Computed values

Calculations on electrons in SnTe2S6 [C2/m] with r2SCAN + spin-orbit coupling (remark: The undoped crystal's own electrons and holes change the coefficient by 10 μV/K or more up to 10¹⁹ per cm³ at 900 K, and the second set's often at heavier doping and lower temperature too. Those values hang on the gap, and on giving electrons and holes the same relaxation time. r2SCAN usually makes a gap too narrow. HSE06 gives these bands a gap of 1.13 eV) yield a maximum PF/τ at 300 K of 6.0 ×10¹⁰ W/(m K² s), a maximum PF/τ at 600 K of 19 ×10¹⁰ W/(m K² s) and a maximum PF/τ at 900 K of 33 ×10¹⁰ W/(m K² s).
Calculations on holes in CdMg3Te4 [P-43m, no. 215] with HSE06 + spin-orbit coupling yield a maximum PF/τ at 300 K of 7.6 ×10¹⁰ W/(m K² s), a maximum PF/τ at 600 K of 22 ×10¹⁰ W/(m K² s) and a maximum PF/τ at 900 K of 41 ×10¹⁰ W/(m K² s).
Calculations on holes in Cr2CaBaO8 [P-3m1, no. 164] with r2SCAN + spin-orbit coupling yield a maximum PF/τ at 300 K of 11 ×10¹⁰ W/(m K² s), a maximum PF/τ at 600 K of 21 ×10¹⁰ W/(m K² s) and a maximum PF/τ at 900 K of 25 ×10¹⁰ W/(m K² s).
With r2SCAN + spin-orbit coupling, we obtain for conduction electrons in TiSe2O6 [P21/c, no. 14] a maximum PF/τ at 300 K of 17 ×10¹⁰ W/(m K² s), a maximum PF/τ at 600 K of 27 ×10¹⁰ W/(m K² s) and a maximum PF/τ at 900 K of 28 ×10¹⁰ W/(m K² s).